Computed values

Calculations on rock-salt CaS with rev-vdW-DF2 yield a crystallographic density Dx of 2.64 g/cm³. Measurements on it find a density of 2.602 g/cm³ (oldhamite, X-ray).
With PBEsol, we obtain for AlB2-type MoB2 a DOS near EF (about ±0.2 eV) of 0.484 states/eV per atom, a mean Fermi speed of 6.536 10⁵ m/s, a G_VRH of 169.5 GPa, a Hill-averaged Young's modulus of 432.4 GPa, an elastic tensor component C11 of 609.8 GPa and an elastic tensor component C12 of 142.2 GPa. Measurements on MoB2 (phase not stated) find a Young's modulus of 569 GPa.
With PW91, we obtain for SnZrHfO6 (P3m1) a computed band-gap energy of 2.54 eV.
With r²SCAN, we obtain for SnNaCl3 (Pnma) an optical permittivity ε_opt of 3.60.
With PBEsol with the coupling to phonons, we obtain for ZnHf2 (I4/mmm) an electronic specific heat coefficient γ of 7.26 mJ/(mol K²).
With r²SCAN+rVV10, we obtain for Ag2LuBiS4 (R-3m) a heat of formation of -0.91 eV atom⁻¹.
Calculations on BeLiAs (P4/nmm) with r²SCAN yield a heat of formation of -0.58 eV atom⁻¹.
With r²SCAN, we obtain for delafossite AlAuO2 (R-3m) a heat of formation of -2.08 eV atom⁻¹.